Calculated properties

Task: estimate the r²SCAN+D4 result for the lithium zirconium iridium telluride Li3Zr2Ir4Te12 in P2/m.
Answer: unit cell volume (Z = 2) 1039 Å³

Task: estimate the PBE+D3(BJ) result for Ga4TeSe2S in P3m1.
Answer: unit cell volume 200.1 Å³, number of atoms in the cell 8 and volume per atom 25.02 Å³

Task: estimate the r2SCAN result for the lithium zinc beryllium oxide Li4ZnBeO4 in I-42m.
Answer: volume of the unit cell 167.2 Å³ and number of formula units Z 2

Q: What does r²SCAN+rVV10 give for MoSCl in P2_1/m?
A: The volume of the conventional unit cell is 121.9 Å³ and the number of formula units Z is 2.

Q: What does r2SCAN give for the potassium scandium fluoride KSc2F7 in Cmmm?
A: The unit cell volume (Z = 2) is 279.4 Å³ and the volume per atom is 13.97 Å³.

Q: What does PBEsol give for Sc4CSeS2 in Cmme?
A: The unit cell volume is 535.8 Å³ and the number of formula units Z is 4.

Task: estimate the PBEsol result for the cesium magnesium tin silicide Cs4Mg2SnSi in Amm2.
Answer: unit cell volume 686.0 Å³ and number of formula units Z 2

Task: estimate the r²SCAN+U result for the lithium chromium tin chloride LiCrSnCl6 in P-31c.
Answer: volume of the unit cell 424.1 Å³, number of atoms in the cell 18 and volume per atom 23.56 Å³

Task: estimate the PET-OMat-S (machine-learned potential) result for the cesium calcium lead telluride Cs2CaPb2Te4 in C2/m.
Answer: unit-cell volume (18 atoms) 776.4 Å³ and volume per atom 43.13 Å³

Q: What does PBEsol give for ordered In0.5Al0.5P in P3m1?
A: The unit cell volume is 91.20 Å³, the number of atoms in the cell is 4 and the volume per atom is 22.80 Å³.

Task: estimate the r2SCAN result for the yttrium actinium sulfide YAcS2 in R-3m.
Answer: unit-cell volume (hexagonal axes) 590.2 Å³ and number of formula units Z 6

Q: What does PET-OMat-S (machine-learned potential) give for the sodium rhodium sulfide NaRhS2 in P-3m1?
A: The unit cell volume is 72.81 Å³ and the number of formula units Z is 1.

Task: estimate the PET-OMat-S (machine-learned potential) result for germanium in P4_32_12.
Answer: unit cell volume 259.7 Å³ and number of atoms in the cell 12

Q: What does r²SCAN+U give for MnPdTeO6 in P312?
A: The unit cell volume (9 atoms) is 101.9 Å³.

Q: What does r2SCAN give for the barium hafnium titanium oxide Ba2HfTiO6 in P4/mmm (remark: doubtful: the cells may differ in a second way, such as a distortion that only some of them made, so their differences needn't come from the stated change)?
A: The unit cell volume is 136.4 Å³, the number of formula units Z is 1 and the volume per atom is 13.64 Å³.

Q: What does r2SCAN give for Ti4Ir3 intermetallic in I4/mmm?
A: The unit cell volume (Z = 2) is 211.3 Å³ and the volume per atom is 15.09 Å³.